TiSnO4 (I-4m2) was studied in r2SCAN meta-GGA, where its vib. entropy (50 K) equals 5.4 J/(mol K), its vib. entropy (100 K) equals 23.4 J/(mol K), its vib. entropy (200 K) equals 67.2 J/(mol K), its vib. entropy (298 K) equals 106.8 J/(mol K), its vib. entropy (600 K) equals 195.0 J/(mol K) and its vib. entropy (1000 K) equals 267.0 J/(mol K). Within r2SCAN meta-GGA, double perovskite Sm2MgIrO6 is found to have a vib. entropy (50 K) of 14 J/(mol K), a vib. entropy (100 K) of 52 J/(mol K), a vib. entropy (200 K) of 134 J/(mol K), a vib. entropy (298 K) of 205 J/(mol K), a vib. entropy (600 K) of 357 J/(mol K) and a vib. entropy (1000 K) of 479 J/(mol K). Ti3SeCl7 (P3) was studied in r²SCAN+U+rVV10, where its vib. entropy (50 K) equals 35 J/(mol K), its vib. entropy (100 K) equals 110 J/(mol K), its vib. entropy (200 K) equals 245 J/(mol K), its vib. entropy (298 K) equals 342 J/(mol K), its vib. entropy (600 K) equals 525 J/(mol K) and its vib. entropy (1000 K) equals 663 J/(mol K). Within r2SCAN meta-GGA, ZnP2N4 (R-3) is found to have a vib. entropy (50 K) of 2.1 J/(mol K), a vib. entropy (100 K) of 14.7 J/(mol K), a vib. entropy (200 K) of 47.6 J/(mol K), a vib. entropy (298 K) of 81.9 J/(mol K), a vib. entropy (600 K) of 168.7 J/(mol K) and a vib. entropy (1000 K) of 247.8 J/(mol K).